Computed values

Within r²SCAN, HfTa2CN2 in P3m1 is found to have a unit cell volume of 66.86 Å³ and a number of formula units Z of 1. Within r²SCAN+SOC, PtTeSe in P3m1 is found to have a unit cell volume of 71.74 Å³ and a number of atoms in the cell of 3. Within PET-MAD-S 1.6 (machine-learned potential), corundum-type Mg4Ta2O9 is found to have a unit cell volume of 322.3 Å³ and a number of formula units Z of 2. Within GGA-PBEsol, Hf3Zn2Ga in P-3m1 is found to have a unit cell volume of 104.7 Å³ and a number of formula units Z of 1. Ba9Bi4C6H6Te4I5F17 in P3 was studied in rev-vdW-DF2, where its unit cell volume equals 1116 Å³ and its number of atoms in the cell equals 51. Pb3ZnSSe3 in Amm2 was studied in GGA-PBEsol, where its unit cell volume equals 428.0 Å³, its number of formula units Z equals 2 and its volume per atom equals 26.75 Å³. Within r²SCAN, GdNbO4 in I41/amd is found to have a unit cell volume (24 atoms) of 360.7 Å³ and a volume per atom of 15.03 Å³. Within GGA-PBEsol, Sc2TiInO in P4/mmm is found to have a unit cell volume of 80.42 Å³, a number of formula units Z of 1 and a volume per atom of 16.08 Å³. ZrTa2WC4 in C2/m was studied in PET-OMat-S (machine-learned potential), where its unit cell volume (16 atoms) equals 182.4 Å³. Cr18Si5O33(CH3)5(BO3) in R3 was studied in r²SCAN+U+rVV10, where its unit cell volume (hexagonal axes) equals 2659 Å³, its number of formula units Z equals 3 and its volume per atom equals 11.08 Å³. Ag16Cd8RhSi7O32 in P1 was studied in r²SCANh, where its unit cell volume equals 846.7 Å³ and its number of formula units Z equals 1. YNb in Cm was studied in GGA-PBE, where its unit cell volume equals 294.4 Å³ and its number of formula units Z equals 6. Li2CdSiS2Te2 in C2 was studied in GGA-PBEsol, where its unit cell volume (Z = 2) equals 390.6 Å³. Within PET-MAD-S 1.6 (machine-learned potential), Rb2SrCdAs2 in P-4m2 is found to have a unit cell volume (6 atoms) of 202.8 Å³. Within GGA-PBEsol, CsCoBr3 in Pm-3m (remark: not the ground state) is found to have a unit cell volume (Z = 1) of 134.4 Å³ and a volume per atom of 26.87 Å³. Zn2Si2P3As in C2 was studied in PET-OMat-S (machine-learned potential), where its unit cell volume equals 320.0 Å³ and its number of formula units Z equals 2. Within r²SCAN, Ti3Nb in Amm2 is found to have a unit cell volume of 140.2 Å³ and a number of formula units Z of 2. TiN2 in P-6m2 was studied in r²SCAN, where its unit cell volume (Z = 1) equals 29.22 Å³. Ba2La2O5 in P4/mmm was studied in HSE06, where its unit cell volume equals 184.0 Å³ and its number of formula units Z equals 1. Within AM05, beta-silicon carbide is found to have a unit cell volume of 82.65 Å³ and a number of atoms in the cell of 8. Fr2HfH6 in P-3m1 was studied in HSE06, where its unit cell volume equals 190.5 Å³ and its number of formula units Z equals 1. Within r²SCAN, CrNi9In2 in P4/mmm is found to have a unit cell volume (Z = 1) of 144.4 Å³ and a volume per atom of 12.03 Å³. Within r²SCAN, CdZnTe2 in P3m1 is found to have a unit cell volume (4 atoms) of 126.3 Å³. ZrAs2O7 (zirconium pyroarsenate) in C2/c was studied in r²SCAN, where its unit cell volume equals 570.8 Å³ and its number of atoms in the cell equals 40. CaScMg2 in P4/mmm was studied in r²SCAN, where its unit cell volume equals 108.0 Å³ and its number of formula units Z equals 1. PtAu3Al8 in Pm-3m was studied in LAK, where its unit cell volume (12 atoms) equals 217.8 Å³ and its volume per atom equals 18.15 Å³. Within r²SCAN+rVV10, SnTeSe4 in C2/m is found to have a unit cell volume of 325.4 Å³ and a number of atoms in the cell of 12. Within rVV10, ordered Nb2Se0.5S0.5 in Imma is found to have a unit cell volume of 457.9 Å³ and a number of atoms in the cell of 24. Within GGA-PBEsol, PuCo2Si2 in Fmmm is found to have a unit cell volume of 283.3 Å³ and a number of atoms in the cell of 20. Ni10Pt9H2 in R-3m was studied in r²SCAN, where its unit cell volume (hexagonal axes, 63 atoms) equals 764.8 Å³ and its volume per atom equals 12.14 Å³. SrLa2Ni3Ag3 in P-62m was studied in GGA-PBEsol, where its unit cell volume equals 193.9 Å³ and its number of atoms in the cell equals 9. Within r²SCAN+rVV10, Sc2PoO2 in I4/mmm is found to have a unit cell volume of 166.7 Å³ and a number of formula units Z of 2.